First-principles data

CoC<sub>4</sub>N<sub>2</sub>H<sub>4</sub>Cl<sub>2</sub> in #65 / r2SCAN+rVV10 / density: 2.38 g/cm^3
Fe3Ge in Pm-3m / DFT (r2SCAN) / density: 8.11 g/cm^3 / energy relative to the most stable decomposition products: -17 meV per atom / cohesion energy: 4.54 eV atom⁻¹ / N(E<sub>F</sub>): 0.35 per eV per atom
Cr<sub>4</sub>Sn<sub>3</sub>Ru(PO<sub>4</sub>)<sub>8</sub> in #8 / hybrid DFT (HSE06) / density: 4.18 g/cm^3 / energy relative to the most stable decomposition products: 118 meV per atom
Cu<sub>3</sub>InO<sub>6</sub> in #14 / DFT (r2SCAN) / density: 6.25 g/cm^3 / energy relative to the most stable decomposition products: 129 meV per atom / cohesion energy: 3.92 eV atom⁻¹ / N(E<sub>F</sub>): 0.19 per eV per atom
Ti<sub>4</sub>CoZn<sub>3</sub> in #123 / DFT (r2SCAN) / density: 6.21 g/cm^3
manganese uranate in #74 / r2SCAN+U / density: 7.59 g/cm^3 / energy relative to the most stable decomposition products: -19 meV per atom [observed: density = 7.57 g/cm³ (X-ray density)]
Cs<sub>3</sub>Li<sub>2</sub>Al<sub>3</sub>TiF<sub>18</sub> in #160 / DFT (r2SCAN) / density: 3.28 g/cm^3 / cohesion energy: 4.94 eV atom⁻¹
Ni<sub>3</sub>SnSe<sub>4</sub> in #5 / DFT (r2SCAN) / density: 5.94 g/cm^3
Tc2CoSn3 in Cmmm / DFT (r2SCAN) / density: 8.75 g/cm^3 / energy relative to the most stable decomposition products: 96 meV per atom / cohesion energy: 4.38 eV atom⁻¹ / N(E<sub>F</sub>): 0.54 per eV per atom
Cs<sub>6</sub>TlGaSb<sub>4</sub> in #23 / DFT (r2SCAN) / density: 4.54 g/cm^3 / cohesion energy: 2.12 eV atom⁻¹
cubic antiperovskite Ca<sub>3</sub>PbO / DFT (r2SCAN) / density: 5.04 g/cm^3 / energy relative to the most stable decomposition products: -47 meV per atom / cohesion energy: 4.15 eV atom⁻¹
glassy Ge<sub>34</sub>Te<sub>56.1</sub>Se<sub>9.9</sub> / a learned potential / density: 5.143 g/cm^3 / number of atoms per unit volume: 29.754 atoms/nm³ / ⟨r⟩: 2.775
HfTi36Si17N18 in P-6m2 / DFT-PBEsol / density: 5.00 g/cm^3 / energy relative to the most stable decomposition products: 49 meV per atom / N(E<sub>F</sub>): 0.38 per eV per atom
Cd3ZnO4 in R-3m / DFT (r2SCAN) / density: 7.96 g/cm^3 / energy relative to the most stable decomposition products: 58 meV per atom / cohesion energy: 3.30 eV atom⁻¹
silica in #12 / r2SCAN+U+rVV10 / density: 2.36 g/cm^3 [observed: SiO2 (amorphous, fused quartz glass): density = 2.2 g/cm³ (293 K)]
amorphous As33Si16Ge5Te46 / a learned potential / density: 4.741 g/cm^3 / number of atoms per unit volume: 31.187 atoms/nm³ / ⟨r⟩: 2.786
MgCu<sub>2</sub>SiS<sub>2</sub>TeSe in #1 / DFT (r2SCAN) / density: 4.353 g/cm^3 / mean nearest-neighbor separation: 2.303 angstrom
glassy Si<sub>0.59</sub>Sr<sub>0.24</sub>La<sub>0.17</sub>O<sub>0.945</sub>N<sub>0.487</sub> / r2SCAN+rVV10 (remark: a learned potential made the glass) / density: 3.95 g/cm^3
glassy Si<sub>0.52</sub>Al<sub>0.48</sub>O<sub>1.369</sub>N<sub>0.261</sub> / r2SCAN+rVV10 (remark: a learned potential made the glass) / density: 2.80 g/cm^3
Er<sub>4</sub>Co<sub>4</sub>B<sub>3</sub>C in #69 / DFT-PBEsol / density: 8.560 g/cm^3 / mean nearest-neighbor separation: 2.041 angstrom / unit-cell edge length a: 7.317 angstrom / b-axis lattice constant: 7.410 angstrom / cell parameter along the c axis: 13.58 angstrom / average distance from C to its 2 nearest neighbors: 1.796 angstrom
Ba<sub>6</sub>Ni<sub>7</sub>F<sub>26</sub> in #71 / r2SCAN+U / density: 5.33 g/cm^3
YCoWO<sub>6</sub> in #33 / r2SCAN+rVV10 / density: 7.24 g/cm^3 / energy relative to the most stable decomposition products: 20 meV per atom / cohesion energy: 6.45 eV atom⁻¹
Ti3OsIr in P4/mmm, no spin / DFT (r2SCAN) / density: 11.63 g/cm^3 / cohesion energy: 6.62 eV atom⁻¹ / N(E<sub>F</sub>): 0.373 per eV per atom
Ca<sub>2</sub>Cu<sub>5</sub>N<sub>3</sub> in #38 / DFT (r2SCAN) / density: 5.58 g/cm^3 / energy relative to the most stable decomposition products: 54 meV per atom / cohesion energy: 4.14 eV atom⁻¹ / N(E<sub>F</sub>): 0.24 per eV per atom
NbCo<sub>3</sub>P<sub>2</sub> in #11 / r2SCAN+rVV10 / density: 7.91 g/cm^3 / energy relative to the most stable decomposition products: -3 meV per atom / cohesion energy: 5.51 eV atom⁻¹ / N(E<sub>F</sub>): 0.38 per eV per atom
TaCu<sub>2</sub> in #139 / DFT (r2SCAN) / density: 12.46 g/cm^3 / mean nearest-neighbor separation: 2.569 angstrom / unit-cell edge length a: 2.775 angstrom / cell parameter along the c axis: 10.67 angstrom / average Ta-site bond length (12 nearest neighbors): 2.747 angstrom
glassy 52.5ZnO·38.3SnO<sub>2</sub>·9.3Ga<sub>2</sub>O<sub>3</sub> / r2SCAN+rVV10 (remark: a learned potential made the glass) / density: 5.97 g/cm^3
Al<sub>2</sub>RuVO<sub>6</sub> in #194 / r2SCAN+U / density: 5.09 g/cm^3 / energy relative to the most stable decomposition products: 209 meV per atom / N(E<sub>F</sub>): 0.13 per eV per atom
lithium zirconium chloride in #148 / HSE06+D3 / density: 2.522 g/cm^3 / mean nearest-neighbor separation: 2.488 angstrom / unit-cell edge length a: 6.346 angstrom / cell parameter along the c axis: 18.00 angstrom / average Zr-site bond length (6 nearest neighbors): 2.467 angstrom [observed: Li2ZrCl6 (phase not stated): density = 2.5 g/cm³ (298 K)]
CuAsSe in #62 / r2SCAN+rVV10 / density: 5.70 g/cm^3 / energy relative to the most stable decomposition products: -29 meV per atom / cohesion energy: 3.46 eV atom⁻¹ / N(E<sub>F</sub>): 0.09 per eV per atom [observed: CuAsSe (Pbcn): density = 5.5 g/cm³ (single crystal, measured density)]
Pd<sub>3</sub>Cd in #194 / DFT (r2SCAN) / density: 11.27 g/cm^3 / energy relative to the most stable decomposition products: 19 meV per atom / cohesion energy: 3.62 eV atom⁻¹ / N(E<sub>F</sub>): 1.07 per eV per atom
Cd<sub>2</sub>Pd(BF<sub>4</sub>)<sub>2</sub>F<sub>6</sub> in #147 / r2SCAN+rVV10 / density: 4.51 g/cm^3 / energy relative to the most stable decomposition products: 18 meV per atom / cohesion energy: 4.15 eV atom⁻¹